Calculated properties

## Sc3Ni2Ir (P4/mmm)
r2SCAN+rVV10 results
unit cell volume (Z = 1): 94.68 Å³
volume per atom: 15.78 Å³